First-principles data

formula	symmetry	method	band gap pressure coefficient [meV/GPa]	calculated ∂Eg/∂(ln V) [eV]	calculated change in the smallest direct energy gap per unit volumetric strain [eV]	modulus of hydrostatic compression [GPa]
PdSeS	P2₁2₁2₁	r2SCAN+rVV10	-185	6.17	4.12	33.4